crystal  symmetry  method  result
LaCoNiGe2  I-4m2, No. 119  r2SCAN  rigidity modulus 68.6 GPa; E 170 GPa; transverse contraction ratio 0.24; theoretical density 7.67 g/cm³; bulk modulus B 110 GPa; universal anisotropic index 0.20
Cs2SiP2  Ibam  r2SCAN  rigidity modulus 9 GPa; E 22 GPa
MnFe3Al2  Cmmm, No. 65  r2SCAN  rigidity modulus 67.1 GPa; E 172 GPa; transverse contraction ratio 0.28; theoretical density 6.04 g/cm³; bulk modulus B 130 GPa; universal anisotropic index 4.0
Ti3Ni4Ga2  P-3m1, No. 164  r2SCAN  rigidity modulus 43.9 GPa; E 121 GPa; transverse contraction ratio 0.38; theoretical density 7.44 g/cm³; bulk modulus B 169 GPa; universal anisotropic index 7.8